* InAlWS6 in P-31c: PET-MAD-S 1.6 (machine-learned potential) mean atomic volume 20 Å^3/atom
* tetragonal BiLa2Sb4 in P-4m2: r2SCAN+rVV10 mean atomic volume 32 Å^3/atom
* hexagonal NbCeGe3 in P63/mmc: r2SCAN meta-GGA mean atomic volume 20 Å^3/atom
* orthorhombic AlGaSe3 in Cmc21, uniaxial strain ∥ [001]: -1%: PET-OMat-S+D3(BJ) (machine-learned potential) mean atomic volume 23 Å^3/atom
* triclinic WNb5Li6OF35 in P1: r2SCAN+rVV10 mean atomic volume 12 Å^3/atom
* K3SmHo2Te6 in C2/m: r2SCAN+rVV10 mean atomic volume 35 Å^3/atom
* tetragonal TiRaN2 in I-42d: r2SCAN+rVV10 mean atomic volume 18 Å^3/atom
* tetragonal TiY4Sb5 in I4/m: r2SCAN meta-GGA mean atomic volume 28 Å^3/atom